We ran r2SCAN meta-GGA on Ca2Pd2Sb [C2/c, monoclinic] and found that its calculated bandgap energy is 0.00 eV.
We ran r2SCAN meta-GGA on lithium orthovanadate [Pmn21, orthorhombic] (for T = 300 K) and found that its a-axis phonon thermal conductivity κ_ph is 17 W/mK, its b-direction phonon thermal conductivity k_ph is 13 W/mK and its lattice thermal conductivity along [001] is 19 W/mK.
We ran HSE06 hybrid DFT on InPOTeSe2 [P1, triclinic] and found that its volume is 28.8 Å³ per atom.
When Cs3Mn2Br2Cl5 [I4/mmm, tetragonal] is calculated with r²SCAN+U+rVV10, the separation of the two highest valence bands in the VBM spin channel is 0.00 eV.
When Hf5Co2Au [I4/mcm] is calculated with r2SCAN meta-GGA, the ε_2^inter(3 eV) is 15 and the ε_2^inter(5 eV) is 9.2.
When Ga5As4Sb [I-4m2, tetragonal] is calculated with TASK, the calculated bandgap energy is 1.08 eV.
When the point defect Si_Ga in WZ gallium arsenide (Δμ at the growth limit of lowest defect ΔH_f) is calculated with r²SCAN with HSE06 band edges, the E_form (E_F at midgap) is 0.49 eV.
When fluorite-type lead(II) fluoride is calculated with revPBE, the zone-center TO phonon frequency is 74.9 cm-1. Experiment gives it a zone-centre TO phonon of 102 cm⁻¹ (fluorite, infrared-active F1u mode).
When Ba2Au5Ga3 [Ibam, orthorhombic] is calculated with r2SCAN meta-GGA, the resistivity–mean free path product along the worst axis is 29.2 ×10⁻¹⁶ Ω m².
We ran PBE0 on F on O's site next to interstitial O in alpha-Al2O3 [R-3c] (remark: F_O–O_i(-1) has rearranged away from the named sites) and found that its binding energy of the complex (energy cost of separating the pair) for F_O^• + O_i′′ -> (F_O–O_i)′ is 3.65 eV.
We ran r²SCAN+rVV10 on C12H18Cl4N4Zn [P-1] and found that its E_above_hull is 135 meV atom⁻¹, its cohesive energy E_c is 4.45 eV/atom and its ρ is 1.65 g/cc.
When SrNiP6 [C2/m, monoclinic] is calculated with PET-OMat-S (machine-learned potential) (remark: without LO-TO splitting), the highest-frequency Γ mode without LO–TO splitting is 454 cm-1.
We ran r2SCAN meta-GGA on Ta3W2Mo [Cmmm, orthorhombic] and found that its modulus of rigidity (G) is 75.1 GPa, its Young's modulus is 205 GPa, its Poisson's ratio is 0.36, its ρ is 16.6 g/cc, its bulk modulus is 251 GPa and its A^U is 0.22.
When Ca2MgRh2 [P4/mbm] is calculated with r2SCAN meta-GGA, the ε_1 at 633 nm is 0.65 and the imaginary dielectric function ε_2(633 nm) is 19.
We ran r2SCAN meta-GGA on Nb6Zn6N [Fd-3m, cubic] (remark: metallic, and in good metals electrons carry most of the heat) and found that its Pugh ratio (K/G) is 1.58, its longitudinal wave velocity is 6.15 km/s, its sound velocity v_T (shear mode) is 3.60 km/s, its average sound velocity is 3.99 km/s, its characteristic Debye temperature Θ is 487 K and its minimum lattice thermal conductivity κ_min is 1.2 W/mK.
We ran r²SCAN+rVV10 on Na2NpSe3 [C2/m, monoclinic] and found that its ρ is 5.61 g/cc, its decomposition energy ΔE_d (compound minus competing phases) is -70 meV atom⁻¹ and its cohesive energy E_c is 4.11 eV/atom.
When holes in Sr2ZnWO6 [I4/m] is calculated with r²SCAN with spin–orbit coupling, the maximum power factor divided by relaxation time at 300 K is 40 ×10¹⁰ W/(m K² s), the maximum power factor divided by relaxation time at 600 K is 74 ×10¹⁰ W/(m K² s) and the maximum power factor divided by relaxation time at 900 K is 87 ×10¹⁰ W/(m K² s).
When Cs2Li2TiO4 [P-1, triclinic] is calculated with r2SCAN meta-GGA, the E_above_hull is 0.0 meV atom⁻¹, the cohesive energy E_c is 4.71 eV/atom and the ρ is 4.24 g/cc.
When CsRbSiTeSeS [C2/m] is calculated with r²SCAN+rVV10, the calculated bandgap energy is 2.38 eV.
When AgAlSnSe4 [I-4, tetragonal] is calculated with r2SCAN meta-GGA, the formation energy from the elements is -0.60 eV/atom.
We ran r2SCAN meta-GGA on SrF3 [Cmcm, orthorhombic] and found that its stiffness matrix element C44 is 20.5 GPa, its stiffness matrix element C55 is 20.2 GPa and its stiffness matrix element C66 is 27.8 GPa.
When a random mixed crystal of Hf0.733Sm0.267N [Fm-3m, cubic] is calculated with r2SCAN meta-GGA, the average first-neighbour Hf–N interatomic distance is 2.29 Å and the average first-neighbour Sm–N interatomic distance is 2.43 Å.
When AgPt2Se4 [Fd-3m, cubic] is calculated with r2SCAN meta-GGA, the Ag 4d orbital occupancy per atom is 9.8, the occupied Ag 4d band center relative to the Fermi level is -4.68 eV, the Pt 5d orbital occupancy per atom is 8.5, the occupied Pt 5d band center relative to the Fermi level is -4.50 eV, the Se 4p orbital occupancy per atom is 4.4 and the occupied Se 4p band center relative to the Fermi level is -4.48 eV.
When KSr2PuBr8 [P2/m] is calculated with r²SCAN+rVV10, the magnetic moment per atom is 0.42 μB/atom.
When CaNi2PaO6 [P21, monoclinic] is calculated with r²SCAN+U, the mean Ca Bader volume is 11.9 Å^3, the mean Ni Bader volume is 9.5 Å^3, the mean Pa Bader volume is 15.9 Å^3 and the mean O Bader volume is 13.3 Å^3.
When ottemannite (tin sesquisulfide) (uniaxial [010] strain of +0.5%) is calculated with PET-MAD-S 1.6 (machine-learned potential), the lowest zone-center optical phonon frequency (negative if imaginary) is 29.35 cm-1.
When C28H24N6 [P-1, triclinic] is calculated with r²SCAN+rVV10 shifted to the HSE06 gap, the lowest photon energy with direct absorption coefficient α_dir ≥ 1 μm⁻¹ is 3.89 eV, the calculated absorption edge offset above E_g is 0.01 eV, the lowest photon energy with direct absorption coefficient α_dir ≥ 10 μm⁻¹ is 3.95 eV, the α at 589 nm (direct transitions only) is 0.00 per μm and the ideal solar cell efficiency for a 0.5 μm thick absorber with direct absorption only is 0.1 %.
We ran r²SCAN+rVV10 on the (100) surface plane of lithium hydrogen sulfate [P21/c, monoclinic] (terminated by H over O and S) and found that its out-of-plane displacement of outer hydrogen atoms (positive away from the slab centre) is -0.01 Å.
When SrPt2Zn2 [I4/mmm, tetragonal] is calculated with r2SCAN meta-GGA, the NN Pt–Zn separation is 2.56 Å and the NN Sr–Pt separation is 3.27 Å.
We ran r2SCAN meta-GGA on In2Al2N3P [R3m, rhombohedral] and found that its ρ is 4.976 g/cc, its mean nearest-neighbour (NN) spacing is 2.059 Å, its lattice parameter a is 3.401 Å, its unit-cell parameter c is 35.65 Å and its mean nearest-neighbour distance of In is 2.152 Å.
We ran r²SCAN+U on Co3O5F [Pmn21, orthorhombic] and found that its saturation magnetization is 0.30 T and its P(E_F) is -100 %.
When Ag3Br2Cl3 [Cm, monoclinic] is calculated with PET-OMat-S (machine-learned potential), the formation energy from the elements is -0.52 eV/atom.